{"compound": "HgCl3", "space_group": "C2", "method": "PBEsol", "wavenumber of the lowest-lying optical phonon at the Brillouin zone centre (negative if imaginary) [cm⁻¹]": -37.46, "orientationally averaged electronic relative permittivity ε_r,∞": 3.602, "orientationally averaged refractive index in the long-wavelength limit": 1.898}
{"compound": "vanadium disilicide (VSi2)", "space_group": "Fddd", "system": "(100)-plane biaxial strain: -1%", "method": "HSE06", "wavenumber of the lowest-lying optical phonon at the Brillouin zone centre (negative if imaginary) [cm⁻¹]": 214.0}
{"compound": "In5PAs4", "space_group": "I-4m2", "method": "PBEsol", "wavenumber of the lowest-lying optical phonon at the Brillouin zone centre (negative if imaginary) [cm⁻¹]": 42.56, "orientation-averaged phonon thermal conductivity at 300 K [W/m·K]": 19.97, "κ_L (⊥ c, 300 K) [W/m·K]": 22.11, "direction-averaged lattice contribution to the thermal conductivity at 300 K with every element isotopically pure [W/m·K]": 20.00, "experiment": "InAs0.8P0.2 (alloy, F-43m): thermal conductivity = 0.15 W/(cm K) (polycrystal, 300 K, melt-grown)"}
{"compound": "BiTa2K3O9", "space_group": "P-3m1", "system": "(0001)-plane biaxial strain: +0.75%", "method": "r2SCAN", "wavenumber of the lowest-lying optical phonon at the Brillouin zone centre (negative if imaginary) [cm⁻¹]": 130.9}
{"compound": "weberite strontium pyroantimonate", "method": "PBEsol", "wavenumber of the lowest-lying optical phonon at the Brillouin zone centre (negative if imaginary) [cm⁻¹]": 57.44}
{"compound": "AgLaCaS3", "space_group": "P21/m", "method": "r2SCAN", "wavenumber of the lowest-lying optical phonon at the Brillouin zone centre (negative if imaginary) [cm⁻¹]": 53.16, "orientation-averaged phonon thermal conductivity at 300 K [W/m·K]": 1.575, "direction-averaged lattice contribution to the thermal conductivity at 300 K with every element isotopically pure [W/m·K]": 1.579}
{"compound": "B2Al2PAs3", "space_group": "Cm", "method": "PBEsol", "wavenumber of the lowest-lying optical phonon at the Brillouin zone centre (negative if imaginary) [cm⁻¹]": 69.39}
{"compound": "Ga2In5Sb7", "space_group": "I-4m2", "method": "PET-OMAD-S (machine-learned potential)", "wavenumber of the lowest-lying optical phonon at the Brillouin zone centre (negative if imaginary) [cm⁻¹]": 29.48}
{"compound": "Ga4SnBi2Se", "space_group": "I-42m", "method": "LDA", "wavenumber of the lowest-lying optical phonon at the Brillouin zone centre (negative if imaginary) [cm⁻¹]": 42.24}
{"compound": "cadmium(II) bromide (CdBr2)", "space_group": "Fm-3m", "method": "PBEsol", "wavenumber of the lowest-lying optical phonon at the Brillouin zone centre (negative if imaginary) [cm⁻¹]": 57.72}
{"compound": "Al2PAs", "space_group": "R-3m", "system": "(0001)-plane biaxial strain: +0.8%", "method": "PBEsol", "wavenumber of the lowest-lying optical phonon at the Brillouin zone centre (negative if imaginary) [cm⁻¹]": 84.05}
{"compound": "PtSn2S4Se2", "space_group": "P3m1", "method": "r2SCAN+D3(BJ)", "wavenumber of the lowest-lying optical phonon at the Brillouin zone centre (negative if imaginary) [cm⁻¹]": 22.32}
{"compound": "Mo3Ta2", "space_group": "I4/mmm", "method": "N12", "wavenumber of the lowest-lying optical phonon at the Brillouin zone centre (negative if imaginary) [cm⁻¹]": 82.46}
{"compound": "Ni5Co", "space_group": "P4/mmm", "method": "EAM (force field)", "wavenumber of the lowest-lying optical phonon at the Brillouin zone centre (negative if imaginary) [cm⁻¹]": 109.7}
{"compound": "AlGa2Zr", "space_group": "P4/mmm", "method": "PBEsol", "wavenumber of the lowest-lying optical phonon at the Brillouin zone centre (negative if imaginary) [cm⁻¹]": 120.4, "ρ_ph(300 K) in the ab plane [μΩ cm]": 12.14, "ρ_ph(300 K) along c [μΩ cm]": 13.56, "e-ph coupling constant": 0.550, "mean free path of electrons at 300 K [nm]": 7.525}
{"compound": "Mg2Ba2SeS3", "space_group": "Pmm2", "system": "uniaxially strained by +1% along [001]", "method": "PBEsol", "wavenumber of the lowest-lying optical phonon at the Brillouin zone centre (negative if imaginary) [cm⁻¹]": 47.47, "orientationally averaged electronic relative permittivity ε_r,∞": 5.375, "orientationally averaged refractive index in the long-wavelength limit": 2.318}